Calculated properties

According to DFT (r2SCAN), ZnNi2Ti in Fm-3m, cubic has a second-order elastic constant C11 of 216 GPa, a second-order elastic constant C12 of 161 GPa and a second-order elastic constant C44 of 104 GPa.
At the DFT (r2SCAN) level, Ir3La2Si in R-3m, rhombohedral shows a Vzz(La) of 9.73 ×10²¹ V/m², an EFG asymmetry parameter η at the La site of 0.00, a La NQCC (absolute value) of 48.5 MHz, a frequency of the uppermost La NQR line of 10.4 MHz and an EFG asymmetry parameter η at the Si site of 0.00.
According to WC, Al7Nb in Fm-3m, cubic has a density of states within about 0.2 eV of the Fermi energy of 0.584 states/eV per atom.
At the HSE06 + SOC level, p-type carriers in ScSeS in P-1, triclinic shows a thermoelectric power (TEP) at 600 K with doping of 1e+18 per cubic centimetre of 629 uV/K, a thermoelectric power (TEP) at 600 K with doping of 1e+19 per cubic centimetre of 432 uV/K, a thermoelectric power (TEP) at 600 K with doping of 1e+20 per cubic centimetre of 238 uV/K and a thermoelectric power (TEP) at 600 K with doping of 1e+21 per cubic centimetre of 85 uV/K.
According to r2SCAN + SOC, TiLi2Cs2O4 in P-1, triclinic has a valence-band spin splitting of 0.00 meV, a valence-band spin-splitting coefficient α of 0.00 eV Å, an energy separation of the spin-split conduction bands of 0.00 meV and a CB spin-splitting coefficient α of 0.00 eV Å.
At the DFT (r2SCAN) level, Zr2AgAl in P4/mmm shows a shear modulus μ of 39.2 GPa, a Young modulus of 105 GPa, a Poisson's coefficient ν of 0.34, a calculated density of 6.80 g cm⁻³, a bulk modulus (K) of 109 GPa and an AU of 2.6.
According to DFT (r2SCAN), Ca2AgGa7 in P-4m2 has an absorption cross section per particle volume (C_abs/V) for a small sphere immersed in water, 400 to 700 nm of 11 μm²/μm³ and an absorption cross section per particle volume (C_abs/V) for a small sphere immersed in water, 700 to 1350 nm of 5.2 μm²/μm³.
According to r2SCAN+U+rVV10, PdMnO4 in C2/m, monoclinic (remark: without LO-TO splitting) has a top zone-centre optical mode of 604 cm⁻¹.
According to HSE06 + SOC, Ge3TeSe2 in P3m1, trigonal has a ni(300 K) of 3.9e+14 cm⁻³, a ni(600 K) of 2.2e+17 cm⁻³ and a ni(900 K) of 2.5e+18 cm⁻³.
At the DFT (r2SCAN) level, Bi substituting for Si in WTi2C2Si in P63/mmc (1 in 8) shows a ΔE_sub of 1.54 eV.
At the DFT (r2SCAN) level, Ir2Ge3 in R-3c, rhombohedral shows a calculated density of 11.11 g cm⁻³, an energy relative to competing phases of 79 meV atom⁻¹, a cohesive energy (E_coh) of 5.42 eV atom⁻¹ and a DOS at the Fermi level of 0.61 per eV per atom.
At the r2SCAN+rVV10 shifted to the HSE06 gap level, Ba2(C2O4)2·7H2O in C2/c, monoclinic shows an index of refraction for b-polarized light (589 nm) of 1.53, a n (λ = 589 nm, E at 27° to a) of 1.55 and a RI at 589 nm (50° from the c axis) of 1.69.
According to DFT (r2SCAN), In2B2As3Bi in Fmm2 has a volume per atom of 22.3 Å³ per atom.
At the DFT (r2SCAN) level, γ1-Al8Cr5 shows a formation energy per atom of -0.16 eV atom⁻¹. Measurements on Al8Cr5 (γ2, R3m) find a formation enthalpy of -197 kJ/mol, or -0.157 eV/atom.
According to r2SCAN with HSE06 band edges, the H_i defect in CaC2 (calcium acetylide) in I4/mmm, tetragonal (in the growth environment that most promotes this defect) has an E_form at the VBM (q = +1) of -1.15 eV, an E_form at the VBM (q = 0) of 1.39 eV and an E_form at the VBM (q = -1) of 4.62 eV.
At the DFT (r2SCAN) level, Ag4Y5La in P4/mmm, tetragonal shows a reflectivity (450 nm) of 47 %, a reflectivity (550 nm) of 55 %, a reflectivity (633 nm) of 58 % and a reflectivity (650 nm) of 59 %.